First-principles data

When the (001) surface of Hf4NbN4 (I4/m) (4.5 Å film) is calculated with HSEsol, the work function φ is 2.79 eV.
When ZnCr3S6O24(10-11) surface (R3) (outermost layer O (out of SO), subsurface Zn, O, S (out of SO) and O) is calculated with DFT-r2SCAN, the work function φ is 7.83 eV.
When the (101) surface of Hf5Sb3 (I4/mcm) is calculated with DFT-r2SCAN, the work function φ is 3.89 eV.
When AuPd3Mg4(11-20) surface (R-3m) (film 9.0 angstroms in thickness) is calculated with DFT-r2SCAN, the work function φ is 4.11 eV.
When Pd5Sr4P5(152) surface (Cmcm) (outermost layer 2 P, subsurface 2 P and PdP) is calculated with DFT-r2SCAN, the work function φ is 3.53 eV.
When Cu9Ag(101) surface (P4/mmm) (film 5.1 angstroms in thickness) is calculated with DFT-PBEsol, the work function φ is 4.56 eV.
We ran optB86b-vdW on Co2IrHf2(101) surface (P4/mbm) (film 9.1 angstroms in thickness) and found that its work function φ is 3.94 eV.
We ran r²SCAN+rVV10 on SnZnAg2Te2S2(010) surface (Fmm2) (outermost layer Te, subsurface 2 Ag) and found that its work function φ is 5.11 eV.
When a film, in (100) orientation, of Ga2Rh2Y (thickness t ≈ 8 Å (ordered-cell indices), Zn substitution at the outermost Ga sites) is calculated with DFT-HSE06, the work function φ is 4.06 eV.
When the (10-1) surface of Hf2NiP (P21/m) (ending in NiP over 2 Hf) is calculated with DFT-r2SCAN, the work function φ is 4.15 eV.
When the (20-1) surface of BaGaN (C2/m) (ending in Ba over Ga) is calculated with DFT-r2SCAN, the work function φ is 2.17 eV.
When antiperovskite InCo3N(111) surface (outermost layer a half layer of N, subsurface Co3In) is calculated with DFT-r2SCAN, the work function φ is 4.74 eV.
We ran DFT-r2SCAN on Cu2UGe2(101) surface (I4/mmm) (outermost layer U, subsurface Cu) and found that its work function φ is 2.44 eV.
When Nb5S4(101) surface (I4/m) (film 12.5 angstroms in thickness) is calculated with DFT-r2SCAN, the work function φ is 3.67 eV.
When the (001) surface of TaNbC (C2/m) (ending in C over Ta) is calculated with DFT-r2SCAN, the work function φ is 5.17 eV.
When Co3ZrB2(0001) surface (P6/mmm) (outermost layer ZrB2, subsurface 3 Co) is calculated with DFT-r2SCAN, the work function φ is 3.16 eV.